Simulation summary

r2SCAN predicts that Mn6RuRh [P4/mmm] has an E_hull of 6 meV/atom, a cohesive energy Ec of 4.12 eV per atom, a DOS at the Fermi level of 0.44 per eV per atom, an unenhanced Sommerfeld coefficient γ of 8.32 mJ/(mol K²) and a density of 7.92 g/cc.